Simulation summary

1. orthorhombic O2 Sr1 [#33]: Boltzmann transport at a constant relaxation time (r²SCAN's bands fitted to HSE06's, with spin-orbit coupling) maximum n-type power factor at 600 K (τ = 10 fs) 70.0 μW/(cm K²), peak thermoelectric power factor (PF) for electrons along the most favorable axis at 600 K with a constant relaxation time of 10 fs 192.3 μW/(cm K²), maximum p-type power factor at 600 K (τ = 10 fs) 23.6 μW/(cm K²), p-type PF_max (best axis, 600 K, τ = 10 fs) 44.1 μW/(cm K²), conductivity mass for n-type doping of 10²¹ cm⁻³ at 600 K 1.81 m₀, Seebeck coefficient at 600 K and an electron concentration of 10²¹ cm⁻³ in the constant relaxation time approximation -212 μV/K